compound	symmetry	method	remark	result
WSe2	P-6m2	HSE06 + SOC	-	intrinsic a-axis conductivity per unit relaxation time (σa/τ) at T = 900 K 0.0020 ×10¹⁸ per Ω m s
AgSnSeF	P4/nmm, no. 129	HSE06 + SOC	-	ratio of electrical conductivity to relaxation time at 900 K without doping 0.0020 ×10¹⁸ per Ω m s
GaAl3As4	P-43m	r2SCAN + SOC	-	ratio of electrical conductivity to relaxation time at 900 K without doping 0.00080 ×10¹⁸ per Ω m s
L12 ZrPt3	Pm-3m, no. 221	r2SCAN + SOC	The undoped crystal's own electrons and holes change the coefficient by 10 μV/K or more up to 10²⁰ per cm³ at 300 K, up to 10²⁰ at 600 K and up to 10²⁰ at 900 K, and the second set's often at heavier doping and lower temperature too. Those values, of which some even have their sign reversed, hang on the overlap, and on giving electrons and holes the same relaxation time. HSE06 gives these bands no gap	ratio of electrical conductivity to relaxation time at 300 K without doping 94 ×10¹⁸ per Ω m s; ratio of electrical conductivity to relaxation time at 600 K without doping 97 ×10¹⁸ per Ω m s; ratio of electrical conductivity to relaxation time at 900 K without doping 98 ×10¹⁸ per Ω m s
1T-hafnium(IV) telluride	P-3m1, no. 164	r2SCAN + SOC	The undoped crystal's own electrons and holes change the coefficient by 10 μV/K or more up to 10²⁰ per cm³ at 300 K, up to 10²⁰ at 600 K and up to 10²¹ at 900 K, and the second set's often at heavier doping and lower temperature too. Those values, of which some even have their sign reversed, hang on the overlap, and on giving electrons and holes the same relaxation time. r2SCAN can close a real gap. HSE06 gives these bands no gap	ratio of electrical conductivity to relaxation time at 300 K without doping 54 ×10¹⁸ per Ω m s; ratio of electrical conductivity to relaxation time at 600 K without doping 58 ×10¹⁸ per Ω m s; ratio of electrical conductivity to relaxation time at 900 K without doping 63 ×10¹⁸ per Ω m s
Ba3(PSe4)(PO4)	P-1, no. 2	r2SCAN + SOC	-	σ/τ (undoped, best-conducting axis, 900 K) 0.00022 ×10¹⁸ per Ω m s; σ2/τ (undoped, 900 K) 7.2e-05 ×10¹⁸ per Ω m s; undoped σ/τ along the least conducting axis at 900 K 4.7e-05 ×10¹⁸ per Ω m s
NbS4	C2/c, no. 15	r2SCAN + SOC	The undoped crystal's own electrons and holes change the coefficient by 10 μV/K or more up to 10¹⁸ per cm³ at 900 K, and the second set's often at heavier doping and lower temperature too. Those values hang on the gap, and on giving electrons and holes the same relaxation time. r2SCAN usually makes a gap too narrow	ratio of electrical conductivity to relaxation time at 600 K without doping 0.00033 ×10¹⁸ per Ω m s; ratio of electrical conductivity to relaxation time at 900 K without doping 0.020 ×10¹⁸ per Ω m s
ThAs2 (thorium diarsenide)	Pnma, no. 62	r2SCAN + SOC	The undoped crystal's own electrons and holes change the coefficient by 10 μV/K or more up to 10²⁰ per cm³ at 300 K, up to 10²⁰ at 600 K and up to 10²⁰ at 900 K, and the second set's often at heavier doping and lower temperature too. Those values hang on the overlap, and on giving electrons and holes the same relaxation time. r2SCAN can close a real gap. HSE06 gives these bands no gap	intrinsic a-axis conductivity per unit relaxation time (σa/τ) at T = 300 K 16 ×10¹⁸ per Ω m s; intrinsic a-axis conductivity per unit relaxation time (σa/τ) at T = 600 K 19 ×10¹⁸ per Ω m s; intrinsic a-axis conductivity per unit relaxation time (σa/τ) at T = 900 K 23 ×10¹⁸ per Ω m s; σbb/τ at zero doping and T = 300 K 12 ×10¹⁸ per Ω m s; σbb/τ at zero doping and T = 600 K 16 ×10¹⁸ per Ω m s; σbb/τ at zero doping and T = 900 K 23 ×10¹⁸ per Ω m s
SrB6	Pm-3m	HSE06 + SOC	-	ratio of electrical conductivity to relaxation time at 300 K without doping 0.0011 ×10¹⁸ per Ω m s; ratio of electrical conductivity to relaxation time at 600 K without doping 0.16 ×10¹⁸ per Ω m s; ratio of electrical conductivity to relaxation time at 900 K without doping 1.1 ×10¹⁸ per Ω m s
ErHCl	R-3m, no. 166	r2SCAN + SOC	The undoped crystal's own electrons and holes change the coefficient by 10 μV/K or more up to 10²⁰ per cm³ at 300 K, up to 10²⁰ at 600 K and up to 10²¹ at 900 K, and the second set's often at heavier doping and lower temperature too. Those values, of which some even have their sign reversed, hang on the overlap, and on giving electrons and holes the same relaxation time. r2SCAN can close a real gap. In the DFT code and without spin-orbit coupling, HSE06 gives these bands no gap	intrinsic a-axis conductivity per unit relaxation time (σa/τ) at T = 300 K 74 ×10¹⁸ per Ω m s; intrinsic a-axis conductivity per unit relaxation time (σa/τ) at T = 600 K 76 ×10¹⁸ per Ω m s; intrinsic a-axis conductivity per unit relaxation time (σa/τ) at T = 900 K 78 ×10¹⁸ per Ω m s; undoped electrical conductivity over relaxation time along the c axis at 300 K 3.3 ×10¹⁸ per Ω m s; undoped electrical conductivity over relaxation time along the c axis at 600 K 2.5 ×10¹⁸ per Ω m s; undoped electrical conductivity over relaxation time along the c axis at 900 K 2.0 ×10¹⁸ per Ω m s
BeGeAsP	I212121	r2SCAN + SOC	The undoped crystal's own electrons and holes change the coefficient by 10 μV/K or more up to 10¹⁸ per cm³ at 900 K, and the second set's often at heavier doping and lower temperature too. Those values hang on the gap, and on giving electrons and holes the same relaxation time. r2SCAN usually makes a gap too narrow. HSE06 gives these bands a gap of 1.32 eV	intrinsic a-axis conductivity per unit relaxation time (σa/τ) at T = 600 K 0.00071 ×10¹⁸ per Ω m s; intrinsic a-axis conductivity per unit relaxation time (σa/τ) at T = 900 K 0.029 ×10¹⁸ per Ω m s; σbb/τ at zero doping and T = 600 K 0.00070 ×10¹⁸ per Ω m s; σbb/τ at zero doping and T = 900 K 0.028 ×10¹⁸ per Ω m s; undoped electrical conductivity over relaxation time along the c axis at 600 K 0.00047 ×10¹⁸ per Ω m s; undoped electrical conductivity over relaxation time along the c axis at 900 K 0.020 ×10¹⁸ per Ω m s
KCu3Te2	C2/m, no. 12	HSE06 + SOC	-	σ/τ (undoped, best-conducting axis, 900 K) 0.0050 ×10¹⁸ per Ω m s; σ2/τ (undoped, 900 K) 0.0022 ×10¹⁸ per Ω m s; undoped σ/τ along the least conducting axis at 900 K 0.00086 ×10¹⁸ per Ω m s
Hg2CdTe2Se	Cmc2_1, no. 36	HSE06 + SOC	-	intrinsic a-axis conductivity per unit relaxation time (σa/τ) at T = 300 K 0.0082 ×10¹⁸ per Ω m s; intrinsic a-axis conductivity per unit relaxation time (σa/τ) at T = 600 K 0.23 ×10¹⁸ per Ω m s; intrinsic a-axis conductivity per unit relaxation time (σa/τ) at T = 900 K 0.80 ×10¹⁸ per Ω m s; σbb/τ at zero doping and T = 300 K 0.0075 ×10¹⁸ per Ω m s; σbb/τ at zero doping and T = 600 K 0.21 ×10¹⁸ per Ω m s; σbb/τ at zero doping and T = 900 K 0.75 ×10¹⁸ per Ω m s
HfTi2Ni4As4	Pm, no. 6	HSE06 + SOC	-	ratio of electrical conductivity to relaxation time at 300 K without doping 22 ×10¹⁸ per Ω m s; ratio of electrical conductivity to relaxation time at 600 K without doping 24 ×10¹⁸ per Ω m s; ratio of electrical conductivity to relaxation time at 900 K without doping 28 ×10¹⁸ per Ω m s
Pt5AlP	P4/mmm	r2SCAN + SOC	The undoped crystal's own electrons and holes change the coefficient by 10 μV/K or more up to 10²⁰ per cm³ at 300 K, up to 10²¹ at 600 K and up to 10²¹ at 900 K, and the second set's often at heavier doping and lower temperature too. Those values, of which some even have their sign reversed, hang on the overlap, and on giving electrons and holes the same relaxation time. r2SCAN can close a real gap. HSE06 gives these bands no gap	intrinsic a-axis conductivity per unit relaxation time (σa/τ) at T = 300 K 150 ×10¹⁸ per Ω m s; intrinsic a-axis conductivity per unit relaxation time (σa/τ) at T = 600 K 150 ×10¹⁸ per Ω m s; intrinsic a-axis conductivity per unit relaxation time (σa/τ) at T = 900 K 160 ×10¹⁸ per Ω m s; undoped electrical conductivity over relaxation time along the c axis at 300 K 220 ×10¹⁸ per Ω m s; undoped electrical conductivity over relaxation time along the c axis at 600 K 220 ×10¹⁸ per Ω m s; undoped electrical conductivity over relaxation time along the c axis at 900 K 220 ×10¹⁸ per Ω m s
Bi2Sn5S8	P-3m1, no. 164	HSE06 + SOC	-	ratio of electrical conductivity to relaxation time at 300 K without doping 3.2 ×10¹⁸ per Ω m s; ratio of electrical conductivity to relaxation time at 600 K without doping 5.2 ×10¹⁸ per Ω m s; ratio of electrical conductivity to relaxation time at 900 K without doping 7.5 ×10¹⁸ per Ω m s
LaAs2P	Pm, no. 6	HSE06 + SOC	-	ratio of electrical conductivity to relaxation time at 300 K without doping 1.7 ×10¹⁸ per Ω m s; ratio of electrical conductivity to relaxation time at 600 K without doping 4.9 ×10¹⁸ per Ω m s; ratio of electrical conductivity to relaxation time at 900 K without doping 9.6 ×10¹⁸ per Ω m s
ordered CuInTe0.5S1.5	C2, no. 5	r2SCAN + SOC	The undoped crystal's own electrons and holes change the coefficient by 10 μV/K or more up to 10¹⁹ per cm³ at 600 K and up to 10²⁰ at 900 K, and the second set's often at heavier doping and lower temperature too. Those values, of which some even have their sign reversed, hang on the gap, and on giving electrons and holes the same relaxation time. r2SCAN usually makes a gap too narrow. HSE06 gives these bands a gap of 1.01 eV	σ/τ (undoped, best-conducting axis, 300 K) 0.0033 ×10¹⁸ per Ω m s; σ/τ (undoped, best-conducting axis, 600 K) 0.21 ×10¹⁸ per Ω m s; σ/τ (undoped, best-conducting axis, 900 K) 1.0 ×10¹⁸ per Ω m s; σ2/τ (undoped, 300 K) 0.0030 ×10¹⁸ per Ω m s; σ2/τ (undoped, 600 K) 0.20 ×10¹⁸ per Ω m s; σ2/τ (undoped, 900 K) 0.93 ×10¹⁸ per Ω m s
YAlC	Cmcm	r2SCAN + SOC	The undoped crystal's own electrons and holes change the coefficient by 10 μV/K or more up to 10²¹ per cm³ at 300 K, up to 10²¹ at 600 K and up to 10²¹ at 900 K, and the second set's often at heavier doping and lower temperature too. Those values, of which some even have their sign reversed, hang on the overlap, and on giving electrons and holes the same relaxation time. r2SCAN can close a real gap. HSE06 gives these bands no gap	ratio of electrical conductivity to relaxation time at 300 K without doping 160 ×10¹⁸ per Ω m s; ratio of electrical conductivity to relaxation time at 600 K without doping 150 ×10¹⁸ per Ω m s; ratio of electrical conductivity to relaxation time at 900 K without doping 150 ×10¹⁸ per Ω m s
RbSc5Te8	C2/m	r2SCAN + SOC	The undoped crystal's own electrons and holes change the coefficient by 10 μV/K or more up to 10¹⁹ per cm³ at 600 K and up to 10¹⁹ at 900 K, and the second set's often at heavier doping and lower temperature too. Those values hang on the gap, and on giving electrons and holes the same relaxation time. r2SCAN usually makes a gap too narrow. HSE06 gives these bands a gap of 0.71 eV	undoped σ/τ along the least conducting axis at 300 K 0.00072 ×10¹⁸ per Ω m s; undoped σ/τ along the least conducting axis at 600 K 0.065 ×10¹⁸ per Ω m s; undoped σ/τ along the least conducting axis at 900 K 0.36 ×10¹⁸ per Ω m s
Zr2Pt2AlSb	I-42d, no. 122	r2SCAN + SOC	The undoped crystal's own electrons and holes change the coefficient by 10 μV/K or more up to 10¹⁸ per cm³ at 900 K, and the second set's often at heavier doping and lower temperature too. Those values hang on the gap, and on giving electrons and holes the same relaxation time. HSE06 gives these bands a gap of 1.33 eV	intrinsic a-axis conductivity per unit relaxation time (σa/τ) at T = 600 K 0.00020 ×10¹⁸ per Ω m s; intrinsic a-axis conductivity per unit relaxation time (σa/τ) at T = 900 K 0.014 ×10¹⁸ per Ω m s; undoped electrical conductivity over relaxation time along the c axis at 600 K 0.00016 ×10¹⁸ per Ω m s; undoped electrical conductivity over relaxation time along the c axis at 900 K 0.010 ×10¹⁸ per Ω m s
SrNb8O14	Pbam, no. 55	r2SCAN + SOC	The undoped crystal's own electrons and holes change the coefficient by 10 μV/K or more up to 10¹⁸ per cm³ at 300 K, up to 10²⁰ at 600 K and up to 10²¹ at 900 K, and the second set's often at heavier doping and lower temperature too. Those values, of which some even have their sign reversed, hang on the gap, and on giving electrons and holes the same relaxation time. r2SCAN usually makes a gap too narrow. HSE06 gives these bands a gap of 0.92 eV	ratio of electrical conductivity to relaxation time at 300 K without doping 0.0025 ×10¹⁸ per Ω m s; ratio of electrical conductivity to relaxation time at 600 K without doping 0.29 ×10¹⁸ per Ω m s; ratio of electrical conductivity to relaxation time at 900 K without doping 1.6 ×10¹⁸ per Ω m s
CaAg2GeSe4	I222, no. 23	r2SCAN + SOC	The undoped crystal's own electrons and holes change the coefficient by 10 μV/K or more up to 10¹⁸ per cm³ at 300 K, up to 10¹⁹ at 600 K and up to 10¹⁹ at 900 K, and the second set's often at heavier doping and lower temperature too. Those values hang on the gap, and on giving electrons and holes the same relaxation time. r2SCAN usually makes a gap too narrow. HSE06 gives these bands a gap of 0.63 eV	intrinsic a-axis conductivity per unit relaxation time (σa/τ) at T = 300 K 0.034 ×10¹⁸ per Ω m s; intrinsic a-axis conductivity per unit relaxation time (σa/τ) at T = 600 K 0.63 ×10¹⁸ per Ω m s; intrinsic a-axis conductivity per unit relaxation time (σa/τ) at T = 900 K 2.1 ×10¹⁸ per Ω m s; σbb/τ at zero doping and T = 300 K 0.016 ×10¹⁸ per Ω m s; σbb/τ at zero doping and T = 600 K 0.29 ×10¹⁸ per Ω m s; σbb/τ at zero doping and T = 900 K 0.93 ×10¹⁸ per Ω m s
GaSe2	P-1, no. 2	HSE06 + SOC	-	σ/τ (undoped, best-conducting axis, 900 K) 0.0068 ×10¹⁸ per Ω m s; σ2/τ (undoped, 900 K) 0.0021 ×10¹⁸ per Ω m s; undoped σ/τ along the least conducting axis at 900 K 0.00092 ×10¹⁸ per Ω m s